Calculated properties

compound, symmetry, theory, "electrons per atom (filled shells, Y 4d)", "electrons per atom (filled shells, C 2p)", "band centre from the Fermi level (filled shells, C 2p) [eV]", "electrons per atom (filled shells, As 4s)", "band centre from the Fermi level (filled shells, As 4s) [eV]", "electrons per atom (filled shells, As 4p)"
monoclinic Y6CAs2, P21/c, r²SCAN, 2.0, 3.4, -2.33, 1.5, -11.36, 3.9